DFT results

Within r²SCAN+SOC, Ag5AsSe4 in P1 (remark: The undoped crystal's own electrons and holes change the coefficient by 10 μV/K or more up to 10¹⁸ per cm³ at 900 K, and the second set's often at heavier doping and lower temperature too. Those values hang on the gap, and on giving electrons and holes the same relaxation time. r2SCAN usually makes a gap too narrow. HSE06 gives these bands a gap of 1.52 eV) is found to have an intrinsic Seebeck coefficient at 600 K with DOS scattering of -707 μV K⁻¹ and an intrinsic Seebeck coefficient at 900 K with DOS scattering of -477 μV K⁻¹.
Within r²SCAN+rVV10, Pb2CdI6 in P-31m, #162 is found to have a formation energy per atom of -0.71 eV per atom.
The Co_Cu defect in Cu2Al2Te3S in C2, #5 (growth conditions most conducive to defect formation) was studied in r²SCAN+rVV10 with HSE06 band edges (remark: further charges may be stable), where its formation energy E_f of the defect with charge +1 for a Fermi level at the top of the valence band equals 0.20 eV, its formation energy E_f of the defect with charge 0 for a Fermi level at the top of the valence band equals 0.81 eV, its formation energy E_f of the defect with charge -1 for a Fermi level at the top of the valence band equals 2.91 eV, its formation energy E_f of the defect with charge -2 for a Fermi level at the top of the valence band equals 5.33 eV and its formation energy E_f of the defect with charge -3 for a Fermi level at the top of the valence band equals 7.66 eV.
The neutral V_Sn defect in Ti6ZnSn in Pm-3, #200 (32 atoms per supercell) was studied in DFT (r2SCAN), where its electronic density of states near the Fermi level (within about 0.4 eV) equals 1.290 states/eV per atom.